DFT results

| Crystal | Space group | Theory | Result |
|---|---|---|---|
| wurtzite GaAs | No. 186 | PBE+D3(BJ) | cell volume V 91.62 Å³; number of atoms in the cell 4 |
| LuIr2Ge2 | No. 139 | r²SCAN+rVV10 | cell volume V (Z = 2) 170.0 Å³; volume per atom 17.00 Å³ |
| hcp Sc | P63/mmc | r²SCAN | cell volume V (2 atoms) 49.92 Å³; volume per atom 24.96 Å³ |
| B1 NbC | - | MEAM (force field) | cell volume V (Z = 4) 94.82 Å³ |
| Ru2VGa | Fm-3m | r²SCAN | cell volume V 213.1 Å³; number of atoms in the cell 16; volume per atom 13.32 Å³ |
| NaClF2 | No. 194 | PET-MAD-S 1.6+D3(BJ) (machine-learned potential) | cell volume V (Z = 2) 132.7 Å³; volume per atom 16.59 Å³ |
| VMo4 | No. 166 | PET-OMAD-S (machine-learned potential) | cell volume V (hexagonal axes) 222.6 Å³; number of atoms in the cell 15 |
| GaB4As3PSb | No. 1 | SevenNet-l3i5 (machine-learned potential) | cell volume V 155.8 Å³; number of atoms in the cell 10 |
| Ba2Cu(AsO4)2 | No. 12 | r²SCAN+U | cell volume V (26 atoms) 448.8 Å³; volume per atom 17.26 Å³ |
| Sr2SiO4 | Fddd | r²SCAN+D4 | cell volume V (Z = 8) 838.9 Å³ |
| NaLiPuCl5 | No. 15 | r²SCAN+U | cell volume V 895.7 Å³; number of formula units Z 4 |
| AuPSn2O6 | Pmm2 | PET-MAD-S 1.6 (machine-learned potential) | cell volume V (Z = 1) 134.7 Å³ |
| TaNbO5 | Pmn21 | LDA | cell volume V 190.2 Å³; number of atoms in the cell 14; volume per atom 13.58 Å³ |
| cubic Co3O4 | - | r²SCAN+U | cell volume V (56 atoms) 528.6 Å³ |
| SmRhP | No. 109 | HSE | cell volume V 229.0 Å³; number of formula units Z 4 |
| TiZr2WSi4 | No. 25 | GGA-PBEsol | cell volume V 129.7 Å³; number of atoms in the cell 8 |
| CdHgI4 | C2/m | LDA | cell volume V 402.2 Å³; number of formula units Z 2; volume per atom 33.52 Å³ |
| SiSn | No. 156 | GFN1-xTB (tight binding) | cell volume V (10 atoms) 274.8 Å³ |
| Au3NbSe2S2 | No. 35 | r²SCAN | cell volume V 428.2 Å³; number of formula units Z 2 |
| YGaF6 | No. 225 | LAK | cell volume V (32 atoms) 542.6 Å³ |
| Ba2AuP2 | No. 12 | GGA-PBE | cell volume V (20 atoms) 605.0 Å³ |
| SnPbSi2Ge4 | No. 82 | LAK | cell volume V 425.9 Å³; number of formula units Z 2 |
| Y3Pd2Zn9 | No. 71 | r²SCAN | cell volume V 487.8 Å³; number of formula units Z 2 |
| La2CoPdGe2N2 | No. 115 | r²SCAN | cell volume V 133.4 Å³; number of formula units Z 1 |